First-principles data

AuIr2Te4 [Fd-3m, #227] by r2SCAN+rVV10 => convex hull distance ΔE_hull 29 meV atom⁻¹, atomisation energy per atom 4.41 eV atom⁻¹, DOS(EF) 0.48 per eV per atom, band-structure Sommerfeld coefficient γ_band 7.98 mJ/(mol K²), crystallographic density Dx 10.34 g cm⁻³, formation energy with SOC -0.261 eV atom⁻¹
nickel phosphorus triselenide (NiPSe3) [C2/m, #12] by r2SCAN+rVV10 => vibrational entropy S_vib at T = 50 K 17.5 J/(mol K), vibrational entropy S_vib at T = 100 K 56.0 J/(mol K), vibrational entropy S_vib at T = 200 K 119.0 J/(mol K), vibrational entropy S_vib at T = 298 K 162.5 J/(mol K), vibrational entropy S_vib at T = 600 K 245.0 J/(mol K), vibrational entropy S_vib at T = 1000 K 308.0 J/(mol K)
Ag2ICl2 [Immm, #71] by r2SCAN+rVV10 => convex hull distance ΔE_hull 31 meV atom⁻¹, atomisation energy per atom 2.59 eV atom⁻¹, DOS(EF) 0.39 per eV per atom, band-structure Sommerfeld coefficient γ_band 4.60 mJ/(mol K²), crystallographic density Dx 5.27 g cm⁻³, formation energy with SOC -0.506 eV atom⁻¹
TaNbSi3C5 [P3m1, #156], -2% uniaxial strain along [1-100] by PBEsol+DMFT => γ 10.39 mJ/(mol K²)
YRuGa3 [Pm-3m, #221] by r2SCAN => convex hull distance ΔE_hull 12 meV atom⁻¹, atomisation energy per atom 4.42 eV atom⁻¹, DOS(EF) 0.33 per eV per atom, band-structure Sommerfeld coefficient γ_band 3.95 mJ/(mol K²), crystallographic density Dx 7.63 g cm⁻³
half-Heusler HfRhSb [F-43m, #216] by r2SCAN => vibrational entropy S_vib at T = 50 K 9.0 J/(mol K), vibrational entropy S_vib at T = 100 K 34.5 J/(mol K), vibrational entropy S_vib at T = 200 K 76.2 J/(mol K), vibrational entropy S_vib at T = 298 K 103.8 J/(mol K), vibrational entropy S_vib at T = 600 K 154.8 J/(mol K), vibrational entropy S_vib at T = 1000 K 192.9 J/(mol K)
PbNiBiF [P4/nmm, #129], -0.75% uniaxial strain along [001] by PBEsol+DMFT => γ 7.244 mJ/(mol K²)
Nb3W5 [Im-3m, #229], on the lattice of V3W5 by PBEsol+DMFT => γ 8.368 mJ/(mol K²)